Simulation summary

| crystal | space group | functional | result |
|---|---|---|---|
| Rh₂MnZr₃ | Cmmm | r²SCAN | principal component of the electric field gradient at the manganese site 1.37 ×10²¹ V/m²; Mn quadrupolar asymmetry parameter ηQ 0.36; modulus of the manganese nuclear quadrupole coupling e²Qq/h 10.9 MHz; highest ν_NQR(Mn) 3.19 MHz |
| C₁₆H₁₃NO₃S | P1̄ | r2SCAN+rVV10 | principal component of the electric field gradient at the nitrogen site -9.65 ×10²¹ V/m²; N quadrupolar asymmetry parameter ηQ 0.23; modulus of the nitrogen nuclear quadrupole coupling e²Qq/h 4.77 MHz; highest ν_NQR(N) 3.86 MHz; principal component of the electric field gradient at the sulfur site 8.24 ×10²¹ V/m²; S quadrupolar asymmetry parameter ηQ 0.04 |
| V2W3Mo2 | C2/m | r²SCAN | principal component of the electric field gradient at the vanadium site -0.79 ×10²¹ V/m²; V quadrupolar asymmetry parameter ηQ 0.67; modulus of the vanadium nuclear quadrupole coupling e²Qq/h 0.998 MHz; highest ν_NQR(V) 0.204 MHz; principal component of the electric field gradient at the molybdenum site 0.65 ×10²¹ V/m²; Mo quadrupolar asymmetry parameter ηQ 0.94 |
| Ba2Pd4In5 | Fmmm | r²SCAN | principal component of the electric field gradient at the barium site 7.33 ×10²¹ V/m²; Ba quadrupolar asymmetry parameter ηQ 0.83; modulus of the barium nuclear quadrupole coupling e²Qq/h 41.8 MHz; highest ν_NQR(Ba) 23.2 MHz; principal component of the electric field gradient at the palladium site -3.05 ×10²¹ V/m²; Pd quadrupolar asymmetry parameter ηQ 0.04 |
| Rh₅GaS₈ | F4̄3m | r²SCAN | principal component of the electric field gradient at the gallium site 0.46 ×10²¹ V/m²; Ga quadrupolar asymmetry parameter ηQ 0.00; modulus of the gallium nuclear quadrupole coupling e²Qq/h 1.89 MHz; highest ν_NQR(Ga) 0.946 MHz |
| K2BeSi4O10 | P21/c | r²SCAN | principal component of the electric field gradient at the beryllium site 0.115 ×10²¹ V/m²; Be quadrupolar asymmetry parameter ηQ 0.51; modulus of the beryllium nuclear quadrupole coupling e²Qq/h 0.147 MHz; highest ν_NQR(Be) 0.076 MHz |
| AuTi₂ZrC | P4/mmm | r²SCAN | principal component of the electric field gradient at the zirconium site -18.1 ×10²¹ V/m²; Zr quadrupolar asymmetry parameter ηQ 0.00; modulus of the zirconium nuclear quadrupole coupling e²Qq/h 76.9 MHz; highest ν_NQR(Zr) 23.1 MHz; principal component of the electric field gradient at the titanium site -12.8 ×10²¹ V/m²; Ti quadrupolar asymmetry parameter ηQ 0.03 |
| LaPtSiN | P4/nmm | r²SCAN | principal component of the electric field gradient at the lanthanum site -11.1 ×10²¹ V/m²; La quadrupolar asymmetry parameter ηQ 0.00; modulus of the lanthanum nuclear quadrupole coupling e²Qq/h 55.3 MHz; highest ν_NQR(La) 11.9 MHz; principal component of the electric field gradient at the silicon site -2.78 ×10²¹ V/m²; Si quadrupolar asymmetry parameter ηQ 0.00 |
| MgCa₆Ba | R3̄m | r²SCAN | principal component of the electric field gradient at the barium site 0.11 ×10²¹ V/m²; Ba quadrupolar asymmetry parameter ηQ 0.00; modulus of the barium nuclear quadrupole coupling e²Qq/h 0.638 MHz; highest ν_NQR(Ba) 0.319 MHz; principal component of the electric field gradient at the magnesium site 0.69 ×10²¹ V/m²; Mg quadrupolar asymmetry parameter ηQ 0.00 |
| CeV3(BO3)4 | R32 | r2SCAN+U | principal component of the electric field gradient at the vanadium site 7.96 ×10²¹ V/m²; V quadrupolar asymmetry parameter ηQ 0.30; modulus of the vanadium nuclear quadrupole coupling e²Qq/h 10.0 MHz; highest ν_NQR(V) 2.13 MHz |
| PdFe₃ | P4/mmm | r²SCAN | principal component of the electric field gradient at the palladium site -2.94 ×10²¹ V/m²; Pd quadrupolar asymmetry parameter ηQ 0.00; modulus of the palladium nuclear quadrupole coupling e²Qq/h 46.9 MHz; highest ν_NQR(Pd) 14.1 MHz |
| Tl2PdI2Cl2 | Pmm2 | r2SCAN+rVV10 | principal component of the electric field gradient at the iodine site 55.2 ×10²¹ V/m²; I quadrupolar asymmetry parameter ηQ 0.04; modulus of the iodine nuclear quadrupole coupling e²Qq/h 919 MHz; highest ν_NQR(I) 276 MHz; principal component of the electric field gradient at the chlorine site 13.0 ×10²¹ V/m²; Cl quadrupolar asymmetry parameter ηQ 0.17 |
| Ta₅EuK₂O₁₅ | Pbam | r²SCAN | principal component of the electric field gradient at the potassium site 1.57 ×10²¹ V/m²; K quadrupolar asymmetry parameter ηQ 0.37; modulus of the potassium nuclear quadrupole coupling e²Qq/h 2.30 MHz; highest ν_NQR(K) 1.17 MHz |
| PbZnP2O7 | P21/c | r²SCAN | principal component of the electric field gradient at the lead site -12.4 ×10²¹ V/m²; Pb quadrupolar asymmetry parameter ηQ 0.75; principal component of the electric field gradient at the zinc site 5.52 ×10²¹ V/m²; Zn quadrupolar asymmetry parameter ηQ 0.17; modulus of the zinc nuclear quadrupole coupling e²Qq/h 16.3 MHz; highest ν_NQR(Zn) 4.86 MHz |
| Si₃PH₉ | P2₁/c | r2SCAN+rVV10 | principal component of the electric field gradient at the phosphorus site -5.18 ×10²¹ V/m²; P quadrupolar asymmetry parameter ηQ 0.08 |
| Sn₇Ru₂Y₃ | Cmmm | r²SCAN | principal component of the electric field gradient at the ruthenium site -2.15 ×10²¹ V/m²; Ru quadrupolar asymmetry parameter ηQ 0.03; modulus of the ruthenium nuclear quadrupole coupling e²Qq/h 23.9 MHz; highest ν_NQR(Ru) 7.17 MHz |
| FeWV₂ | Pmma | r²SCAN | principal component of the electric field gradient at the tungsten site -9.24 ×10²¹ V/m²; W quadrupolar asymmetry parameter ηQ 0.15; principal component of the electric field gradient at the iron site 1.87 ×10²¹ V/m²; Fe quadrupolar asymmetry parameter ηQ 0.15 |
| MnCs₂P₂O₇ | Pnma | r2SCAN+U | principal component of the electric field gradient at the manganese site 2.75 ×10²¹ V/m²; Mn quadrupolar asymmetry parameter ηQ 0.35; modulus of the manganese nuclear quadrupole coupling e²Qq/h 22.0 MHz; highest ν_NQR(Mn) 6.44 MHz |
| Ga₄Ir₃RuLa₂ | P4̄m2 | r²SCAN | principal component of the electric field gradient at the ruthenium site 13.9 ×10²¹ V/m²; Ru quadrupolar asymmetry parameter ηQ 0.00 |
| CuPt₁₄Ge | Cmmm | r²SCAN | principal component of the electric field gradient at the copper site 3.16 ×10²¹ V/m²; Cu quadrupolar asymmetry parameter ηQ 0.01; modulus of the copper nuclear quadrupole coupling e²Qq/h 16.8 MHz; highest ν_NQR(Cu) 8.39 MHz; principal component of the electric field gradient at the germanium site 5.32 ×10²¹ V/m²; Ge quadrupolar asymmetry parameter ηQ 0.80 |
| ZnRhNb | P6̄2m | r²SCAN | principal component of the electric field gradient at the niobium site -3.85 ×10²¹ V/m²; Nb quadrupolar asymmetry parameter ηQ 0.46; modulus of the niobium nuclear quadrupole coupling e²Qq/h 29.8 MHz; highest ν_NQR(Nb) 4.87 MHz; principal component of the electric field gradient at the zinc site 3.27 ×10²¹ V/m²; Zn quadrupolar asymmetry parameter ηQ 0.31 |
| PbCuF4 | I4/mcm | r2SCAN+U | principal component of the electric field gradient at the fluorine site 8.33 ×10²¹ V/m²; F quadrupolar asymmetry parameter ηQ 0.58 |
| Zr2NbPt9 | P4/mmm | r²SCAN | principal component of the electric field gradient at the zirconium site -0.11 ×10²¹ V/m²; Zr quadrupolar asymmetry parameter ηQ 0.00; modulus of the zirconium nuclear quadrupole coupling e²Qq/h 0.477 MHz; highest ν_NQR(Zr) 0.143 MHz; principal component of the electric field gradient at the niobium site 2.39 ×10²¹ V/m²; Nb quadrupolar asymmetry parameter ηQ 0.00 |
| Mg₂Sr₂Ba | P4/mbm | r²SCAN | principal component of the electric field gradient at the barium site 2.02 ×10²¹ V/m²; Ba quadrupolar asymmetry parameter ηQ 0.00; modulus of the barium nuclear quadrupole coupling e²Qq/h 11.5 MHz; highest ν_NQR(Ba) 5.76 MHz; principal component of the electric field gradient at the strontium site 3.26 ×10²¹ V/m²; Sr quadrupolar asymmetry parameter ηQ 0.27 |
| Ca4ScZn5 | P4/mmm | r²SCAN | principal component of the electric field gradient at the scandium site 2.29 ×10²¹ V/m²; Sc quadrupolar asymmetry parameter ηQ 0.00; modulus of the scandium nuclear quadrupole coupling e²Qq/h 12.2 MHz; highest ν_NQR(Sc) 2.61 MHz |
| MnTl₂Br₂Cl₂ | C2/m | r2SCAN+U+rVV10 | principal component of the electric field gradient at the bromine site -10.5 ×10²¹ V/m²; Br quadrupolar asymmetry parameter ηQ 0.78; modulus of the bromine nuclear quadrupole coupling e²Qq/h 78.3 MHz; highest ν_NQR(Br) 42.9 MHz; principal component of the electric field gradient at the chlorine site 6.72 ×10²¹ V/m²; Cl quadrupolar asymmetry parameter ηQ 0.27 |
| WVTa₃ | C2/m | r²SCAN | principal component of the electric field gradient at the vanadium site 0.75 ×10²¹ V/m²; V quadrupolar asymmetry parameter ηQ 0.12; modulus of the vanadium nuclear quadrupole coupling e²Qq/h 0.946 MHz; highest ν_NQR(V) 0.202 MHz; principal component of the electric field gradient at the tungsten site -0.68 ×10²¹ V/m²; W quadrupolar asymmetry parameter ηQ 0.52 |
| ZnMg₃Y₄ | P4/mmm | r²SCAN | principal component of the electric field gradient at the zinc site -0.68 ×10²¹ V/m²; Zn quadrupolar asymmetry parameter ηQ 0.00; modulus of the zinc nuclear quadrupole coupling e²Qq/h 2.00 MHz; highest ν_NQR(Zn) 0.601 MHz |
| In₄Au₄Sr₃ | Immm | r²SCAN | principal component of the electric field gradient at the indium site 5.90 ×10²¹ V/m²; In quadrupolar asymmetry parameter ηQ 0.80; modulus of the indium nuclear quadrupole coupling e²Qq/h 110 MHz; highest ν_NQR(In) 17.4 MHz |
| AgLa₂O | Cmcm | r²SCAN | principal component of the electric field gradient at the silver site -10.6 ×10²¹ V/m²; Ag quadrupolar asymmetry parameter ηQ 0.48; principal component of the electric field gradient at the oxygen site 0.76 ×10²¹ V/m²; O quadrupolar asymmetry parameter ηQ 0.90; modulus of the oxygen nuclear quadrupole coupling e²Qq/h 0.471 MHz; highest ν_NQR(O) 0.127 MHz |
| CoLiF₄ | P2₁/c | r2SCAN+U | principal component of the electric field gradient at the lithium site 0.028 ×10²¹ V/m²; Li quadrupolar asymmetry parameter ηQ 0.95; modulus of the lithium nuclear quadrupole coupling e²Qq/h 0.027 MHz; highest ν_NQR(Li) 0.015 MHz; principal component of the electric field gradient at the cobalt site 14.9 ×10²¹ V/m²; Co quadrupolar asymmetry parameter ηQ 0.06 |
| Cu₆BaGe₂ | P4/mmm | r²SCAN | principal component of the electric field gradient at the barium site -5.01 ×10²¹ V/m²; Ba quadrupolar asymmetry parameter ηQ 0.00; modulus of the barium nuclear quadrupole coupling e²Qq/h 28.6 MHz; highest ν_NQR(Ba) 14.3 MHz; principal component of the electric field gradient at the germanium site 2.42 ×10²¹ V/m²; Ge quadrupolar asymmetry parameter ηQ 0.00 |